Calculated properties

AgPd4O5 [P42/m]
functional: r²SCAN
remark: the magnetic order is undecided
total spin moment per formula unit: 0.84 μB

ThBi2 [P4/nmm]
functional: r2SCAN+rVV10
magnetic moment per formula unit: 0.00 μB

PtMnSb [F-43m]
functional: GGA-PBEsol
magnetic moment: 4.01 μB per formula unit

MnPb3S2Te2 [R-3m]
functional: revTPSS
remark: another spin order may be lower
magnetic moment: 5.00 μB per formula unit

LuNi5 [P6/mmm]
functional: GGA-PBE
magnetic moment: 1.10 μB per formula unit

Cs2Au2SnS4 [Fddd]
functional: GGA-PBE
net magnetic moment: 0.00 μB/formula unit

Sc2CoAl [P4/mmm]
functional: HISS
remark: another spin order may be lower
net moment per formula unit: 1.17 μB

NaGdS2 [R-3m]
functional: r²SCAN
total magnetic moment: 0.00 μB/formula unit